Simulation summary

According to DFT-r2SCAN, PbZrO3 in P4mm has a maximum electronic contribution to the Pockels coefficient of 0.94 pm/V.
At the DFT-r2SCAN level, Pb5Zr3Ti2O15 in R3m shows a maximum electronic contribution to the Pockels coefficient of 1.59 pm/V.